Simulation summary

Hf–Ta–Y–O glass (17.7 at.% Hf, 10.9 at.% Ta, 3.5 at.% Y and 67.9 at.% O) | r2SCAN+rVV10 (remark: a learned potential made the glass) | Born effective charge averaged over Hf atoms: 5.10 e | Born effective charge averaged over O atoms: -2.49 e | Born effective charge averaged over Ta atoms: 5.91 e | Born effective charge averaged over Y atoms: 4.02 e
Al–Ca–B–O–N glass (29.8 at.% Al, 8.7 at.% Ca, 7.3 at.% B, 33.6 at.% O and 20.6 at.% N) | r2SCAN+rVV10 (remark: a learned potential made the glass) | Born effective charge averaged over Al atoms: 2.58 e | Born effective charge averaged over B atoms: 1.94 e | Born effective charge averaged over Ca atoms: 2.41 e | Born effective charge averaged over N atoms: -2.24 e | Born effective charge averaged over O atoms: -1.96 e
SiAsSe glass (atomic ratio Si:As:Se = 20:44:36) | r2SCAN+rVV10 (remark: a learned potential made the glass) | Born effective charge averaged over As atoms: 0.14 e | Born effective charge averaged over Se atoms: -1.29 e | Born effective charge averaged over Si atoms: 2.08 e
Hf–Ti–La–O glass (21.6 at.% Hf, 6.9 at.% Ti, 5.8 at.% La and 65.7 at.% O) | r2SCAN+rVV10 (remark: a learned potential made the glass) | Born effective charge averaged over Hf atoms: 4.98 e | Born effective charge averaged over La atoms: 4.35 e | Born effective charge averaged over O atoms: -2.51 e | Born effective charge averaged over Ti atoms: 4.69 e
Si–P–Al–O glass (19.4 at.% Si, 8.2 at.% P, 5.3 at.% Al and 67.2 at.% O) | r2SCAN+rVV10 (remark: a learned potential made the glass) | Born effective charge averaged over Al atoms: 2.75 e | Born effective charge averaged over O atoms: -1.56 e | Born effective charge averaged over P atoms: 3.42 e | Born effective charge averaged over Si atoms: 3.25 e
Sc₂₀Y₂₀O₆₀ glass | r2SCAN+rVV10 (remark: a learned potential made the glass) | Born effective charge averaged over O atoms: -2.45 e | Born effective charge averaged over Sc atoms: 3.59 e | Born effective charge averaged over Y atoms: 3.75 e
amorphous Sc36Al35Hf29 oxide | r2SCAN+rVV10 (remark: a learned potential made the glass) | Born effective charge averaged over Al atoms: 2.91 e | Born effective charge averaged over Hf atoms: 4.73 e | Born effective charge averaged over O atoms: -2.25 e | Born effective charge averaged over Sc atoms: 3.69 e
amorphous Ta48Hf26La15Nb11 oxide | r2SCAN+rVV10 (remark: a learned potential made the glass) | Born effective charge averaged over Hf atoms: 5.17 e | Born effective charge averaged over La atoms: 4.51 e | Born effective charge averaged over Nb atoms: 5.70 e | Born effective charge averaged over O atoms: -2.46 e | Born effective charge averaged over Ta atoms: 5.88 e
Al–Y–Zr–O glass (19.5 at.% Al, 14.8 at.% Y, 4.7 at.% Zr and 60.9 at.% O) | r2SCAN+rVV10 (remark: a learned potential made the glass) | Born effective charge averaged over Al atoms: 2.76 e | Born effective charge averaged over O atoms: -2.14 e | Born effective charge averaged over Y atoms: 3.69 e | Born effective charge averaged over Zr atoms: 4.62 e